Calculated properties

Task: estimate the r2SCAN+U result for AlPuF₆ in Fm3̄m, cubic.
Answer: occupation n_2p per F atom 5.6 and centre of gravity of the occupied F 2p states with respect to the top of the valence band -5.40 eV

Task: estimate the DFT-r2SCAN result for Mo₂AlGe₃ in P1, triclinic.
Answer: occupation n_4d per Mo atom 5.6, centroid of the occupied Mo 4d PDOS (E_F = 0) -2.49 eV, occupation n_3p per Al atom 2.0, centroid of the occupied Al 3p PDOS (E_F = 0) -4.47 eV, occupation n_4s per Ge atom 1.3 and centroid of the occupied Ge 4s PDOS (E_F = 0) -9.07 eV

Task: estimate the r2SCAN+U result for Sr₂Ti₂O₅ in Cc, monoclinic.
Answer: occupation n_3d per Ti atom 2.2, centre of gravity of the occupied Ti 3d states with respect to the top of the valence band -3.57 eV, occupation n_2p per O atom 5.1 and centre of gravity of the occupied O 2p states with respect to the top of the valence band -4.83 eV

Task: estimate the DFT-r2SCAN result for La3TaO7 in P-1.
Answer: occupation n_2p per O atom 4.8 and centre of gravity of the occupied O 2p states with respect to the top of the valence band -1.59 eV

Task: estimate the DFT-r2SCAN result for CaAg₂AlF₈ in P2/m, monoclinic.
Answer: occupation n_4d per Ag atom 9.6, centre of gravity of the occupied Ag 4d states with respect to the top of the valence band -1.65 eV, occupation n_3p per Al atom 0.5, centre of gravity of the occupied Al 3p states with respect to the top of the valence band -4.95 eV, occupation n_2p per F atom 5.7 and centre of gravity of the occupied F 2p states with respect to the top of the valence band -3.75 eV

Task: estimate the DFT-r2SCAN result for HoScO₂Se in P2₁/m, monoclinic.
Answer: occupation n_5d per Ho atom 1.4, centre of gravity of the occupied Ho 5d states with respect to the top of the valence band -3.63 eV, occupation n_3d per Sc atom 1.3, centre of gravity of the occupied Sc 3d states with respect to the top of the valence band -3.60 eV, occupation n_2p per O atom 4.9 and centre of gravity of the occupied O 2p states with respect to the top of the valence band -3.67 eV

Task: estimate the DFT-r2SCAN result for La₃Rh₃Ga in Cmcm, orthorhombic.
Answer: occupation n_4s per Ga atom 1.2, centroid of the occupied Ga 4s PDOS (E_F = 0) -6.87 eV, occupation n_4p per Ga atom 1.9 and centroid of the occupied Ga 4p PDOS (E_F = 0) -2.80 eV

Q: What does DFT-r2SCAN give for SrRhAgAs in P4/nmm?
A: The occupation n_4p per As atom is 3.9 and the centroid of the occupied As 4p PDOS (E_F = 0) is -4.18 eV.

Q: What does DFT-r2SCAN give for Ta₂V₃Co in R3̄m, rhombohedral?
A: The occupation n_5d per Ta atom is 4.0, the centroid of the occupied Ta 5d PDOS (E_F = 0) is -2.07 eV, the occupation n_3d per V atom is 4.0, the centroid of the occupied V 3d PDOS (E_F = 0) is -1.77 eV, the occupation n_3d per Co atom is 7.8 and the centroid of the occupied Co 3d PDOS (E_F = 0) is -2.58 eV.

Q: What does r2SCAN+rVV10 give for Rb₂PtTeS in Imm2, orthorhombic?
A: The occupation n_5p per Te atom is 4.7, the centre of gravity of the occupied Te 5p states with respect to the top of the valence band is -2.44 eV, the occupation n_3p per S atom is 4.9 and the centre of gravity of the occupied S 3p states with respect to the top of the valence band is -2.68 eV.

Q: What does DFT-r2SCAN give for VPd₁₄Sn in P4/mmm, tetragonal?
A: The occupation n_3d per V atom is 3.6, the centroid of the occupied V 3d PDOS (E_F = 0) is -1.95 eV, the occupation n_4d per Pd atom is 9.3, the centroid of the occupied Pd 4d PDOS (E_F = 0) is -2.66 eV, the occupation n_5s per Sn atom is 1.3 and the centroid of the occupied Sn 5s PDOS (E_F = 0) is -8.41 eV.

Q: What does r2SCAN+rVV10 give for RaHCl in P4/nmm?
A: The occupation n_1s per H atom is 1.7, the centre of gravity of the occupied H 1s states with respect to the top of the valence band is -0.29 eV, the occupation n_3p per Cl atom is 5.8 and the centre of gravity of the occupied Cl 3p states with respect to the top of the valence band is -2.49 eV.

Task: estimate the DFT-r2SCAN result for Ba₃Ga₂N₄ in Pnna, orthorhombic.
Answer: occupation n_2p per N atom 4.5 and centre of gravity of the occupied N 2p states with respect to the top of the valence band -1.53 eV

Q: What does DFT-r2SCAN give for V₆FeSn in Pm3̄, cubic?
A: The occupation n_3d per V atom is 4.0, the centroid of the occupied V 3d PDOS (E_F = 0) is -1.58 eV, the occupation n_3d per Fe atom is 6.7, the centroid of the occupied Fe 3d PDOS (E_F = 0) is -2.51 eV, the occupation n_5s per Sn atom is 1.3 and the centroid of the occupied Sn 5s PDOS (E_F = 0) is -8.85 eV.

Task: estimate the DFT-r2SCAN result for Y₂Ni₂In in Cmmm, orthorhombic.
Answer: occupation n_5p per In atom 2.3 and centroid of the occupied In 5p PDOS (E_F = 0) -2.04 eV

Task: estimate the r2SCAN+U result for GaUCl₅ in C2/c, monoclinic.
Answer: occupation n_3p per Cl atom 5.3 and centre of gravity of the occupied Cl 3p states with respect to the top of the valence band -2.48 eV